r2SCAN+SOC run on ScAlO3 perovskite (Pnma, orthorhombic), electrons finished: 300 K Seebeck coefficient when doped to 1e+18 carriers per cubic centimeter = -728 uV/K, 300 K Seebeck coefficient when doped to 1e+19 carriers per cubic centimeter = -530 uV/K, 300 K Seebeck coefficient when doped to 1e+20 carriers per cubic centimeter = -332 uV/K, 300 K Seebeck coefficient when doped to 1e+21 carriers per cubic centimeter = -138 uV/K
r²SCAN run on Ba6PdAg2Au (P2_1/c, monoclinic) finished: computed energy gap including spin-orbit interaction = 0.00 eV
HSE06 run on ZnO, (Ag_Zn–H_i) defect complex finished: binding energy for Fermi level at the valence band maximum (> 0 is attractive) = 0.36 eV, binding energy for Fermi level in the middle of the gap (> 0 is attractive) = 1.19 eV, binding energy for Fermi level at the conduction band minimum (> 0 is attractive) = 1.19 eV, binding energy for neutral pair from neutral constituents (> 0 is attractive) = 2.58 eV
r2SCAN+U run on NiCoF4 (Cmmm, orthorhombic), for T = 300 K finished: phonon frequency at which cumulative κ_lat reaches 50% of the total = 99 cm-1, phonon frequency at which cumulative κ_lat reaches 90% of the total = 217 cm-1
HSE06 run on NaCuC2 (P4/mmm) finished: computed Eg = 1.98 eV
r²SCAN run on melilite-type Na2LiBe2F7, (100)-oriented surface, F termination above Na, from the bulk band edges finished: surface electron affinity = 1.66 eV
evGW0@r2SCAN run on BaSr3O8 (Pmm2, orthorhombic), sheared by +2.25% between the [001] and [100] axes finished: computed Eg = 5.37 eV
r2SCAN with HSE06 band edges run on Ba2BiO4 (P1, triclinic), V_Bi defect, under growth conditions most conducive to the defect, on the 1a site at (0.67, 0.66, 0.35) (remark: further charges may be stable) finished: formation energy with the Fermi level at midgap = 0.75 eV